Simulation summary

DFT (r2SCAN) gives the silver tin antimonide Ag3SnSb (P2_1/m, monoclinic) a color coordinate L* of 88, an a* coordinate in CIELAB color space of 0.00, a b* of 4 and a chroma in the CIE L*a*b* colour space of 4.
DFT (r2SCAN) predicts that the strontium platinum zinc silicide SrPtZnSi2 (I-4m2, tetragonal) has an electronic DOS at the Fermi energy of 0.30 per eV per atom.
DFT (r2SCAN) gives WMo5 intermetallic (Cmmm, orthorhombic) a second-order elastic constant C44 of 169 GPa, a second-order elastic constant C55 of 113 GPa and a second-order elastic constant C66 of 113 GPa.
r2SCAN+rVV10 predicts that P63mc CdS(10-10) on I4/mcm TlInTe2(110) has a W_sep of 0.298 J/m^2, a closest atomic contact across the interface of 2.94 Å and an interface dipole of 0.709 eV.
DFT (r2SCAN) gives Ti8CoNi3 (P4/mmm) a bulk resistivity times mean free path along the axis where the product is largest of 45.6 ×10⁻¹⁶ Ω m².
vdW-DF-cx predicts that brannerite-type ZnV2O6 (C2/m) has a m_h* (harmonic average over directions) of 1.242 m_e.
DFT (r2SCAN) gives PdPt3In (Pnma) a bare plasma frequency ω_pl of 3.25 eV, a root-mean-square Fermi velocity of 2.74 ×10⁵ m/s, a ρ_0 × λ of 14.4 ×10⁻¹⁶ Ω m², a min. plasma freq. of 2.76 eV, a largest principal plasma frequency of 3.68 eV and a ρλ along the most favorable axis of 11.7 ×10⁻¹⁶ Ω m².
vdW-DF3-opt2 predicts that rock salt tin(II) telluride (Fm-3m, cubic) has a length of lattice vector a of 6.359 Å. In the lab, it shows a = 6.28 Å (cubic).
DFT (r2SCAN) gives the (103) BiOSe surface (I4/mmm, tetragonal) (outermost layer OSe, subsurface 2 Bi) a surface relaxation Δz of the outer Se atoms (relative to the slab center, outward positive) of 0.07 Å and a surface relaxation Δz of the outer O atoms (relative to the slab center, outward positive) of -0.28 Å.
DFT (r2SCAN) predicts that Sc15CO6N8 (Immm) has an average volume per atom of 11 Å³/atom.
the RPA on formation and cohesion (on r2SCAN's orbitals) predicts that hexagonal osmium monoboride has a RPA-calculated E_form of -0.22 eV atom⁻¹ and an atomisation energy per atom within the random phase approximation (RPA) of 7.36 eV atom⁻¹.
DFT (r2SCAN) gives the 4d core orbital of lutetium in M-fergusonite lutetium niobate (reference: lutetium, in space group 194) a core-level shift (CLS) of -1.51 eV, an initial-state core-level shift of -3.51 eV and a final-state screening contribution to the chemical shift of 2.00 eV.